Simulation summary

optB86b-vdW gives WIr<sub>5</sub> [No. 65] a formation energy of -0.2 eV per atom.
DFT (PBEsol) gives TiFe<sub>2</sub>Si<sub>3</sub> [No. 65] a formation energy of -0.4 eV per atom.
PET-OMat-S (machine-learned potential) gives WRh<sub>2</sub>Ni [No. 139] a formation energy of -0.2 eV per atom.
PET-MAD-S 1.6 (machine-learned potential) gives Pt<sub>2</sub>CuLi [No. 225] a formation energy of -0.4 eV per atom.
DFT (r2SCAN) predicts that LaAlGe [P63/mmc] has a formation energy of -0.8 eV per atom.
DFT (r2SCAN) predicts that Sr<sub>3</sub>Ga<sub>2</sub> [No. 15] has a formation energy of -0.4 eV per atom.
DFT (r2SCAN) predicts that CaIn<sub>2</sub>Sn<sub>6</sub> [No. 12] has a formation energy of -0.1 eV per atom.
DFT (PBEsol) gives Ti<sub>2</sub>Al<sub>2</sub>WRu<sub>3</sub> [No. 99] a formation energy of -0.5 eV per atom.
DFT (r2SCAN) predicts that Mo<sub>8</sub>B<sub>3</sub> [No. 75] has a formation energy of -0.2 eV per atom.
DFT (PBEsol) gives Ag<sub>2</sub>CdGeS<sub>2</sub>Se<sub>2</sub> [No. 5] a formation energy of -0.3 eV per atom.
DFT (r2SCAN) predicts that Ba<sub>24</sub>Sr<sub>11</sub>YbO<sub>36</sub> [No. 25] has a formation energy of -2.8 eV per atom.
DFT (r2SCAN) gives titanium monoantimonide [No. 194] a formation energy of -0.5 eV per atom.